{"formula": "Rb3Cu2CoF9", "sg": "C2", "xc": "r2SCAN+U", "electrons per atom (filled shells, Rb 4p)": 6.0, "band centre from the valence band top (filled shells, Rb 4p) [eV]": -8.37, "electrons per atom (filled shells, Cu 3d)": 9.1, "band centre from the valence band top (filled shells, Cu 3d) [eV]": -3.54, "electrons per atom (filled shells, Co 3d)": 7.1, "band centre from the valence band top (filled shells, Co 3d) [eV]": -2.13}
{"formula": "Y3Cu2Ga3 intermetallic", "sg": "Cmcm, no. 63", "xc": "r2SCAN meta-GGA", "electrons per atom (filled shells, Ga 4p)": 2.6, "band centre from the Fermi level (filled shells, Ga 4p) [eV]": -2.00}
{"formula": "Ti6AlGe3", "sg": "Cmcm", "xc": "r2SCAN meta-GGA", "electrons per atom (filled shells, Ge 4p)": 3.1, "band centre from the Fermi level (filled shells, Ge 4p) [eV]": -3.28}
{"formula": "NiSi2 (nickel disilicide)", "sg": "Cmce, no. 64", "xc": "r2SCAN meta-GGA", "electrons per atom (filled shells, Ni 3d)": 8.9, "band centre from the Fermi level (filled shells, Ni 3d) [eV]": -3.80, "electrons per atom (filled shells, Si 3p)": 2.8, "band centre from the Fermi level (filled shells, Si 3p) [eV]": -5.47}
{"formula": "C19H14FeNO3Re", "sg": "P-1, no. 2", "xc": "r2SCAN+rVV10", "electrons per atom (filled shells, Fe 3d)": 6.7, "band centre from the valence band top (filled shells, Fe 3d) [eV]": -0.60, "electrons per atom (filled shells, C 2p)": 2.7, "band centre from the valence band top (filled shells, C 2p) [eV]": -5.69, "electrons per atom (filled shells, O 2p)": 4.5, "band centre from the valence band top (filled shells, O 2p) [eV]": -6.84}
{"formula": "SbP2O7", "sg": "P2_1/c, no. 14", "xc": "r2SCAN meta-GGA", "electrons per atom (filled shells, O 2p)": 4.8, "band centre from the valence band top (filled shells, O 2p) [eV]": -5.18}
{"formula": "scandium nickel rhodium boride (Sc2NiRh5B2)", "sg": "P4/mbm, no. 127", "xc": "r2SCAN meta-GGA", "electrons per atom (filled shells, Sc 3d)": 1.7, "band centre from the Fermi level (filled shells, Sc 3d) [eV]": -2.89, "electrons per atom (filled shells, Ni 3d)": 8.6, "band centre from the Fermi level (filled shells, Ni 3d) [eV]": -2.02, "electrons per atom (filled shells, Rh 4d)": 8.3, "band centre from the Fermi level (filled shells, Rh 4d) [eV]": -3.16}
{"formula": "Y5Pd2Pt intermetallic", "sg": "I4/mcm, no. 140", "xc": "r2SCAN meta-GGA", "electrons per atom (filled shells, Y 4d)": 2.0, "band centre from the Fermi level (filled shells, Y 4d) [eV]": -1.96, "electrons per atom (filled shells, Pd 4d)": 9.3, "band centre from the Fermi level (filled shells, Pd 4d) [eV]": -3.67, "electrons per atom (filled shells, Pt 5d)": 9.0, "band centre from the Fermi level (filled shells, Pt 5d) [eV]": -3.47}
{"formula": "Sn2OF2", "sg": "C2/m, no. 12", "xc": "r2SCAN+rVV10", "electrons per atom (filled shells, Sn 5s)": 1.6, "band centre from the valence band top (filled shells, Sn 5s) [eV]": -4.22, "electrons per atom (filled shells, Sn 5p)": 1.1, "band centre from the valence band top (filled shells, Sn 5p) [eV]": -3.58, "electrons per atom (filled shells, O 2p)": 5.0, "band centre from the valence band top (filled shells, O 2p) [eV]": -3.71}
{"formula": "Ag2ZnSnCl6", "sg": "R3", "xc": "r2SCAN meta-GGA", "electrons per atom (filled shells, Ag 4d)": 9.9, "band centre from the valence band top (filled shells, Ag 4d) [eV]": -1.84, "electrons per atom (filled shells, Zn 3d)": 10, "band centre from the valence band top (filled shells, Zn 3d) [eV]": -6.20, "electrons per atom (filled shells, Sn 5s)": 2.0, "band centre from the valence band top (filled shells, Sn 5s) [eV]": -4.71}
{"formula": "BaPd4Ga6 intermetallic", "sg": "P-6m2, no. 187", "xc": "r2SCAN meta-GGA", "electrons per atom (filled shells, Ga 4p)": 2.1, "band centre from the Fermi level (filled shells, Ga 4p) [eV]": -3.47}
{"formula": "BaSr2(BO3)2", "sg": "C2/m, no. 12", "xc": "r2SCAN meta-GGA", "electrons per atom (filled shells, Ba 5p)": 5.9, "band centre from the valence band top (filled shells, Ba 5p) [eV]": -10.85, "electrons per atom (filled shells, B 2p)": 1.1, "band centre from the valence band top (filled shells, B 2p) [eV]": -4.05, "electrons per atom (filled shells, O 2p)": 5.1, "band centre from the valence band top (filled shells, O 2p) [eV]": -2.40}
{"formula": "sodium beryllium zinc arsenide (NaBeZnAs2)", "sg": "C2/m, no. 12", "xc": "r2SCAN meta-GGA", "electrons per atom (filled shells, Zn 3d)": 10, "band centre from the valence band top (filled shells, Zn 3d) [eV]": -7.85, "electrons per atom (filled shells, As 4s)": 1.6, "band centre from the valence band top (filled shells, As 4s) [eV]": -11.40, "electrons per atom (filled shells, As 4p)": 4.1, "band centre from the valence band top (filled shells, As 4p) [eV]": -3.40}
{"formula": "MnSc2S4", "sg": "Fd-3m", "xc": "r2SCAN meta-GGA", "electrons per atom (filled shells, Mn 3d)": 5.3, "band centre from the valence band top (filled shells, Mn 3d) [eV]": -2.49, "electrons per atom (filled shells, Sc 3d)": 1.6, "electrons per atom (filled shells, S 3p)": 4.9, "band centre from the valence band top (filled shells, S 3p) [eV]": -2.42}
{"formula": "ytterbium beryllium hydride (YbBe2H6)", "sg": "P-1, no. 2", "xc": "r2SCAN meta-GGA", "electrons per atom (filled shells, Yb 5d)": 1.3, "band centre from the Fermi level (filled shells, Yb 5d) [eV]": -5.83, "electrons per atom (filled shells, Yb 4f)": 13.9, "band centre from the Fermi level (filled shells, Yb 4f) [eV]": -0.21, "electrons per atom (filled shells, H 1s)": 1.0, "band centre from the Fermi level (filled shells, H 1s) [eV]": -5.92}
{"formula": "tin vanadium fluoride (Sn2VF6)", "sg": "C2/m, no. 12", "xc": "r2SCAN+U+rVV10", "electrons per atom (filled shells, Sn 5s)": 1.7, "band centre from the valence band top (filled shells, Sn 5s) [eV]": -5.63, "electrons per atom (filled shells, Sn 5p)": 0.9, "band centre from the valence band top (filled shells, Sn 5p) [eV]": -6.13, "electrons per atom (filled shells, V 3d)": 3.4, "band centre from the valence band top (filled shells, V 3d) [eV]": -0.84}